Crystal; Space group; Method; Result
cubic SnBaO3; -; r²SCAN; "volume of the unit cell 70.51 Å³; number of atoms in the cell 5"
ordered TaPtSi0.75Ge0.25; Cm, #8; GGA-PBEsol; "volume of the unit cell 368.7 Å³; number of atoms in the cell 24"
In2Zr3Si; P4/mmm, #123; DFT-LDA; "conventional cell volume (6 atoms) 116.5 Å³; volume per atom 19.42 Å³"
MoZrTi2C4; P2/m, #10; GGA-PBE; "unit cell volume 86.89 Å³; number of atoms in the cell 8"